Simulation summary

Formula  Case  Theory  Lowest zone-center optical phonon frequency (negative if imaginary) [cm-1]
B1 titanium carbide  +0.8% biaxial strain parallel to (110)  PET-OMAD-S (machine-learned potential)  498.8